Crystal  Symmetry  Method  Result
Zr3AlGe2Si3  Cmcm  r2SCAN meta-GGA  cell volume (Z = 4) 627.1 Å³; volume per atom 17.42 Å³
Ba2HfS4  I4/mmm  HSE06+D3  cell volume (Z = 2) 370.3 Å³; volume per atom 26.45 Å³
W$_3$NaO$_9$  P$\bar{3}$m1, trigonal  r2SCAN meta-GGA  cell volume (13 atoms) 167.2 Å³
Sr2BeP2  Cmc21  DFT (PBEsol)  cell volume (Z = 4) 476.9 Å³
In$_3$AlAs$_2$Bi$_2$  P3m1, trigonal  DFT (PBEsol)  cell volume 250.2 Å³; number of formula units Z 1; volume per atom 31.28 Å³
Mg6Te5Se  C2/m  HSE06 hybrid DFT  cell volume 600.8 Å³; number of formula units Z 2
Zn2Pb2BiAsSb2  P1  SG4  cell volume 249.7 Å³; number of atoms in the cell 8
Ge$_4$S$_2$SeTe  Pm, monoclinic  rev-vdW-DF2  cell volume 188.1 Å³; number of formula units Z 1
ScZr2N3  P-3m1  r2SCAN meta-GGA  cell volume 71.10 Å³; number of formula units Z 1; volume per atom 11.85 Å³
YTOS  I4/mmm, tetragonal  DFT (PBE)  cell volume 330.7 Å³; number of atoms in the cell 22
rock-salt tin monoselenide  -  PET-MAD-S 1.6 (machine-learned potential)  cell volume 219.2 Å³; number of formula units Z 4; volume per atom 27.40 Å³
rock-salt tin(II) sulfide  Fm$\bar{3}$m, cubic  SevenNet-0 (machine-learned potential)  cell volume (8 atoms) 200.2 Å³
pyrite-type germania  -  DFT-LDA  cell volume 101.1 Å³; number of formula units Z 4
alpha-Sn  Fd-3m  DFT (PBEsol)  cell volume (8 atoms) 280.3 Å³
LiGe3SbTe5  P1  HSE06 hybrid DFT  cell volume 281.9 Å³; number of atoms in the cell 10; volume per atom 28.19 Å³
AgLuF$_4$  P4/mmm, tetragonal  r2SCAN meta-GGA  cell volume 82.83 Å³; number of atoms in the cell 6
AlCaGe  P$\bar{6}$m2, hexagonal  MACE-MPA-0 (machine-learned potential)  cell volume 68.78 Å³; number of atoms in the cell 3; volume per atom 22.93 Å³
WHfSi  P3m1, trigonal  WC  cell volume (Z = 1) 52.61 Å³
DyHCl2  P63/mmc  r²SCAN+rVV10  cell volume (8 atoms) 154.4 Å³
aluminum monoselenide  C2/m, monoclinic  r²SCAN+D3(BJ)  cell volume 209.5 Å³; number of formula units Z 4
Al$_2$PAs  Cm, monoclinic  GFN1-xTB (tight binding)  cell volume 343.2 Å³; number of atoms in the cell 16
HfYGe  P4/nmm, tetragonal  r²SCAN+SOC  cell volume 136.8 Å³; number of formula units Z 2
Sn$_2$Si$_3$  Cm, monoclinic  HSE06 hybrid DFT  cell volume 504.5 Å³; number of formula units Z 4
W$_5$Ta$_2$  R$\bar{3}$m, rhombohedral  r²SCAN+SOC  cell volume (hexagonal axes) 344.1 Å³; number of formula units Z 3